{"formula": "Mg₂N₂Pb", "sg": "P3̄m1, #164", "case": "lattice parameters set to CaMg₂N₂ values", "xc": "r2SCAN", "remark": "doubtful: the gap is so narrow that the bands may be inverted", "average electron effective mass [m₀]": 0.40}
{"formula": "InLiPt₂", "sg": "Fm3̄m, #225", "xc": "r2SCAN", "density ρ [g/cm³]": 13.70, "E_coh per atom [eV atom⁻¹]": 4.46, "density of states at the Fermi energy [per eV per atom]": 0.45}
{"formula": "LiNaNiP₂", "sg": "Cmcm, #63", "xc": "r2SCAN", "density ρ [g/cm³]": 3.00, "E_coh per atom [eV atom⁻¹]": 3.39}
{"formula": "ordered Ta₁.₅Nb₀.₅C", "sg": "P3m1, #156", "xc": "PBEsol", "volume [Å³ per atom]": 13.7}